{"formula": "intermetallic Pt₃Ga₇", "sg": "Im3̄m, no. 229", "case": "holes", "xc": "HSE06 + SOC", "highest power factor over relaxation time (300 K) [×10¹⁰ W/(m K² s)]": 0.0055}
{"formula": "Sm₄N₂S₃", "sg": "C2/m, no. 12", "case": "holes", "xc": "HSE", "highest power factor over relaxation time (300 K) [×10¹⁰ W/(m K² s)]": 6.6, "highest power factor over relaxation time (600 K) [×10¹⁰ W/(m K² s)]": 17, "highest power factor over relaxation time (900 K) [×10¹⁰ W/(m K² s)]": 27}
{"formula": "Sr₂CaAs₂O₈", "sg": "R3̄m, no. 166", "case": "holes", "xc": "r²SCAN + SOC", "highest power factor over relaxation time (300 K) [×10¹⁰ W/(m K² s)]": 16, "highest power factor over relaxation time (600 K) [×10¹⁰ W/(m K² s)]": 28, "highest power factor over relaxation time (900 K) [×10¹⁰ W/(m K² s)]": 31}
{"formula": "potassium hexafluorophosphate", "sg": "R3̄, no. 148", "case": "holes", "xc": "r²SCAN + SOC", "remark": "The holes are so heavy that they may hop rather than move in bands, which the calculation assumes", "highest power factor over relaxation time (300 K) [×10¹⁰ W/(m K² s)]": 8.0, "highest power factor over relaxation time (600 K) [×10¹⁰ W/(m K² s)]": 10, "highest power factor over relaxation time (900 K) [×10¹⁰ W/(m K² s)]": 9.3}